Q: What does r2SCAN meta-GGA give for monoclinic yttrium scandium aluminum germanide (Y3ScAl4Ge4) (Cm)?
A: The unit cell volume (24 atoms) is 473.1 Å³.

Task: estimate the vdW-DF2 result for rhombohedral ordered Cd0.25Hg0.75S0.5Te0.5 (R3m).
Answer: volume of the unit cell (hexagonal axes) 836.6 Å³, number of atoms in the cell 24 and volume per atom 34.86 Å³

Q: What does PET-MAD-S 1.6 (machine-learned potential) give for pretulite (scandium orthophosphate)?
A: The unit cell volume is 252.1 Å³ and the number of formula units Z is 4.

Task: estimate the r2SCAN+rVV10 result for monoclinic barium aluminum selenide (BaAl4Se7) (Pc).
Answer: unit cell volume 628.3 Å³ and number of formula units Z 2

Task: estimate the HSE06+D3 result for monoclinic yttrium aluminum chloride (YAlCl6) (C2).
Answer: unit cell volume (Z = 2) 433.7 Å³ and volume per atom 27.11 Å³

Task: estimate the DFT-LDA result for rhombohedral Si2CSn (R3m).
Answer: unit cell volume (hexagonal axes, 12 atoms) 192.9 Å³

Task: estimate the r2SCAN+rVV10 result for triclinic In7SbSe20 (P1).
Answer: unit cell volume (28 atoms) 808.4 Å³

Task: estimate the HSE06 hybrid DFT result for triclinic Rb16B8O21 (P1).
Answer: cell volume V (45 atoms) 798.8 Å³

Task: estimate the r2SCAN meta-GGA result for Sc3Se2S2 (C2/m).
Answer: volume of the unit cell (14 atoms) 298.1 Å³

Task: estimate the r2SCAN meta-GGA result for monoclinic ordered CrIn2Se3.5S0.5 (Cm).
Answer: volume of the conventional unit cell (28 atoms) 696.1 Å³ and volume per atom 24.86 Å³

Task: estimate the PET-OMat-S (machine-learned potential) result for Ru2PtCoAl2 (P4mm).
Answer: cell volume (6 atoms) 81.07 Å³ and volume per atom 13.51 Å³

Q: What does r2SCAN meta-GGA give for cubic Lu3Ni3Pb4 intermetallic (I-43d)?
A: The cell volume (Z = 4) is 868.0 Å³ and the volume per atom is 21.70 Å³.

Q: What does r2SCAN meta-GGA give for Pb2MgIrO6 (C2/m)?
A: The cell volume is 249.4 Å³ and the number of atoms in the cell is 20.

Task: estimate the DFT (PBEsol) result for rhombohedral TiNbCN (R3m).
Answer: conventional cell volume (hexagonal axes) 122.4 Å³ and number of atoms in the cell 12

Q: What does rSCAN give for hexagonal CdSe (cadmium selenide) (P63/mmc)?
A: The unit cell volume (Z = 2) is 92.81 Å³.

Q: What does HSE06 hybrid DFT give for B20 RuGe (P213)?
A: The volume of the conventional unit cell (Z = 4) is 112.5 Å³.

Task: estimate the EAM (force field) result for orthorhombic Mo2Fe intermetallic (Fmmm).
Answer: unit cell volume (12 atoms) 172.8 Å³ and volume per atom 14.40 Å³

Q: What does DFT (PBEsol) give for rhombohedral SnCd3SeTe3 (R3m)?
A: The unit cell volume (hexagonal axes, 24 atoms) is 791.7 Å³.

Q: What does BEEF-vdW give for rhombohedral yttrium scandium silver selenide (Y2Sc3AgSe8) (R3m)?
A: The cell volume V (hexagonal axes, 42 atoms) is 1166 Å³.

Q: What does DFT (PBEsol) give for rhombohedral scandium cadmium indium oxide (ScCdInO4) (R3m)?
A: The cell volume (hexagonal axes) is 288.6 Å³, the number of atoms in the cell is 21 and the volume per atom is 13.74 Å³.

Task: estimate the r2SCAN+rVV10 result for triclinic Ag2I3Br (P-1).
Answer: volume of the unit cell 373.1 Å³ and number of formula units Z 2

Task: estimate the r2SCAN meta-GGA result for tetragonal P2O2Te (I4/mmm).
Answer: unit cell volume (Z = 2) 142.7 Å³

Task: estimate the r2SCAN meta-GGA result for tetragonal cesium scandium oxide (CsScO2) (P4/nmm).
Answer: unit cell volume (8 atoms) 155.4 Å³

Task: estimate the r2SCAN meta-GGA result for monoclinic PbMgGe2O6 (C2/c).
Answer: unit cell volume 511.2 Å³ and number of formula units Z 4

Q: What does r2SCAN meta-GGA give for half-Heusler TiFeSb?
A: The cell volume is 215.8 Å³ and the number of formula units Z is 4.

Q: What does r2SCAN+rVV10 give for trigonal Hf3Ti2Se9Te (P3m1)?
A: The unit cell volume is 368.8 Å³ and the number of formula units Z is 1.

Q: What does DFT (PBEsol) give for rhombohedral TiMoCSi (R3m)?
A: The volume of the conventional unit cell (hexagonal axes, Z = 3) is 153.2 Å³ and the volume per atom is 12.77 Å³.

Task: estimate the DFT (PBEsol) result for tetragonal yttrium rhodium germanide (YRh2Ge2) (I4/mmm).
Answer: volume of the unit cell (Z = 2) 170.8 Å³ and volume per atom 17.08 Å³

Q: What does r2SCAN meta-GGA give for trigonal ZnPbTeO6 (P312)?
A: The unit cell volume (Z = 1) is 107.8 Å³.

Q: What does AM05 give for FeSi-type cobalt monosilicide?
A: The unit cell volume is 83.87 Å³, the number of formula units Z is 4 and the volume per atom is 10.48 Å³.

Task: estimate the r2SCAN meta-GGA result for rhombohedral Ca2PCl (R-3m).
Answer: conventional cell volume (hexagonal axes) 304.8 Å³, number of atoms in the cell 12 and volume per atom 25.40 Å³

Q: What does rMS-RPBEl give for tetragonal lead ruthenium tantalum oxide (Pb2RuTaO6) (P4/mmm)?
A: The unit cell volume is 131.6 Å³ and the number of atoms in the cell is 10.